Calculated properties

When PtAg₂NaBr₈ (space group P2/m) is calculated with r2SCAN+rVV10, the colour CIELAB (L*) is 51, the colour CIELAB (a*) is -6, the colour CIELAB (b*) is 1 and the colour CIELAB (C*) is 6. When Pt₅CoFe₂ (space group Pbam) is calculated with r2SCAN, the energy of formation is -0.29 eV/atom. When Ga3N2 (space group Pm) is calculated with r2SCAN, the density is 6.20 g/cm³, the energy above competing phases is 38 meV/atom, the cohesive energy is 4.10 eV/atom and the states at Fermi level is 0.06 per eV per atom. When Li3InU3Se8 (space group R-3m) is calculated with r2SCAN, the magnetisation is 0.24 T and the spin polarisation at Fermi level is 92 %. When C on O's site in BaAl4O7 (space group Pmn21) (site 4b at 0.22 0.86 0.33) is calculated with r2SCAN with HSE06 band edges, the transition level above valence band (+4/+3) is 1.99 eV, the transition level below conduction band (+4/+3) is 4.07 eV, the transition level above valence band (-1/-2) is 4.42 eV and the transition level below conduction band (-1/-2) is 1.64 eV. We ran r2SCAN on IrAg₂BaF₈ (space group P2/m) and found that its electron mass (at 11° from the normal to the bc plane) is 19 m_e and its electron mass (at 11° from c) is 28 m_e. When Pd2Pt6Al (space group P42/mnm) is calculated with r2SCAN, the energy of formation is -0.35 eV/atom. We ran r2SCAN on Th₄N₅H (space group P2/m) and found that its volume is 16.4 Å³/atom. We ran r2SCAN shifted to the HSE06 gap on CdH₂F₄ (space group Fddd) and found that its onset of direct absorption at 1 per μm is 7.63 eV, its theoretical onset above band gap is 0.49 eV, its onset of direct absorption at 10 per μm is 8.15 eV, its direct absorption at 589 nm is 0.00 per μm and its efficiency of an ideal solar cell 0.5 μm thick by direct absorption is 0.0 %. We ran r2SCAN+rVV10 on a-P₁₅Ge₅Te₄₅S₃₅ (remark: a learned potential made the glass; the alloy has partly unmixed) and found that its density is 4.16 g/cm³. When Cu₂BiAgF₈(001) (space group I422) (terminated by a half layer of Cu over 4 F) is calculated with r2SCAN, the outer atoms move out from slab middle (Cu) is -0.99 Å. We ran r2SCAN on V6MnGe (space group Pm-3) and found that its Curie temperature is 288 K, its mean field temperature is 403 K, its Curie Weiss temperature is -534 K and its magnon bandwidth is 267 meV. When n-type carriers in GaSiS₃ (space group P3̄1m) is calculated with r2SCAN + SOC, the Seebeck coefficient at 300 K (doping 1e+18 per cm³) is -548 μV/K, the Seebeck coefficient at 300 K (doping 1e+19 per cm³) is -351 μV/K, the Seebeck coefficient at 300 K (doping 1e+20 per cm³) is -164 μV/K and the Seebeck coefficient at 300 K (doping 1e+21 per cm³) is -46 μV/K. We ran r2SCAN on Mn₂HoGe₂ (space group I4/mmm) and found that its electrons per atom (filled shells, Ho 5d) is 2.2, its band centre from the Fermi level (filled shells, Ho 5d) is -2.89 eV, its electrons per atom (filled shells, Mn 3d) is 5.6, its band centre from the Fermi level (filled shells, Mn 3d) is -3.10 eV, its electrons per atom (filled shells, Ge 4s) is 1.4 and its band centre from the Fermi level (filled shells, Ge 4s) is -9.44 eV. When Gd₂PbF₈ (space group C2/m) is calculated with HSE06, the theoretical band gap is 7.27 eV. When manganese(III) arsenate (space group P2₁/c) is calculated with r2SCAN+U, the vibrational free energy (50 K) is 77 meV/atom, the vibrational free energy (100 K) is 76 meV/atom, the vibrational free energy (200 K) is 68 meV/atom, the vibrational free energy (298 K) is 53 meV/atom, the vibrational free energy (600 K) is -27 meV/atom and the vibrational free energy (1000 K) is -186 meV/atom. We ran r2SCAN+U+rVV10 on Cs4CrCl6 (space group P4/mnc) and found that its volume is 35.0 Å³/atom. We ran r2SCAN+rVV10 on the WTe₂/PtSSe vdW heterojunction and found that its binding energy is 15.9 meV/Å², its spacing is 3.69 Å and its interface dipole is -0.119 eV. We ran r2SCAN on KBe4As3 (space group P4/mmm) and found that its bulk modulus is 49 GPa. When Fe₈Cr₄Y (space group I4/mmm) is calculated with r2SCAN, the electrons per atom (filled shells, Y 4d) is 2.3, the band centre from the Fermi level (filled shells, Y 4d) is -2.35 eV, the electrons per atom (filled shells, Cr 3d) is 5.2, the band centre from the Fermi level (filled shells, Cr 3d) is -2.03 eV, the electrons per atom (filled shells, Fe 3d) is 6.7 and the band centre from the Fermi level (filled shells, Fe 3d) is -2.56 eV. We ran a fit to the RPA's screening (on r2SCAN's bands) on elpasolite LuLiCs₂Cl₆ and found that its inverse range of the screening is 1.29 Å⁻¹. We ran r2SCAN on Al₂Mo (space group Cmcm) and found that its volume is 15.0 Å³/atom. We ran r2SCAN on SnRu₂La₅ (space group I4/mcm) and found that its nearest neighbours (La–Ru) is 2.84 Å and its nearest neighbours (La–Sn) is 3.46 Å. When ZnCa₃ON₂ (space group P4/mmm) is calculated with r2SCAN + SOC (remark: The undoped crystal's own electrons and holes change the coefficient by 10 μV/K or more up to 10¹⁹ per cm³ at 900 K, and the second set's often at heavier doping and lower temperature too. Those values hang on the gap, and on giving electrons and holes the same relaxation time. r2SCAN usually makes a gap too narrow. HSE06 gives these bands a gap of 1.47 eV), the undoped Seebeck coefficient (600 K) is 20 μV/K. We ran r2SCAN on Nb₂RbPS₁₀ (space group Pc) and found that its mean on site force constant (Rb) is 14 N/m, its mean on site force constant (Nb) is 375 N/m, its mean on site force constant (P) is 387 N/m and its mean on site force constant (S) is 173 N/m. We ran an optimally tuned hybrid with spin-orbit coupling on CsSnBi (space group Pnma) and found that its theoretical band gap is 1.84 eV. When InLi₅Se₄ (space group P2₁/m) is calculated with DD-r2SCANH with spin-orbit coupling, the excess of the least direct gap over the band gap by DD-r2SCANH is 0.00 eV. When Cr at the Hf position in Hf₃O₃N₂ (space group Cmcm) (Wyckoff position 8f (0, 0.14, 0.56)) is calculated with r2SCAN with HSE06 band edges, the transition level above valence band (+1/0) is 1.18 eV, the transition level below conduction band (+1/0) is 3.40 eV, the transition level above valence band (0/-1) is 1.74 eV, the transition level below conduction band (0/-1) is 2.83 eV, the transition level above valence band (-1/-2) is 3.60 eV and the transition level below conduction band (-1/-2) is 0.98 eV. When ZnFe₆V₅ (space group Immm) is calculated with r2SCAN, the electrons per atom (filled shells, V 3d) is 4.0, the band centre from the Fermi level (filled shells, V 3d) is -2.42 eV, the electrons per atom (filled shells, Fe 3d) is 6.7, the band centre from the Fermi level (filled shells, Fe 3d) is -3.09 eV, the electrons per atom (filled shells, Zn 3d) is 9.9 and the band centre from the Fermi level (filled shells, Zn 3d) is -7.47 eV. We ran r2SCAN on chalcopyrite cadmium silicon diarsenide and found that its electron-phonon coupling λ with 0.05 holes per atom in r2SCAN is 0.382, its logarithmic mean energy of the phonons that couple with 0.05 holes per atom in r2SCAN is 15.2 meV, its superconducting temperature by anisotropic theory with 0.05 holes per atom in r2SCAN is 0.6 K and its superconducting temperature with 0.05 holes per atom in r2SCAN is 0.4 K. We ran r2SCAN on ScMg₂AgTe₄ (space group I4̄2m) and found that its shear modulus is 10 GPa and its Young's modulus is 28 GPa. We ran r2SCAN on Zn₁₂NbHf₃ (space group P4/mmm) and found that its states at the Fermi level per eV per atom of its element (Hf 5d) is 1.57, its states at the Fermi level per eV per atom of its element (Nb 4d) is 1.47 and its states at the Fermi level per eV per atom of its element (Zn 3d) is 0.017.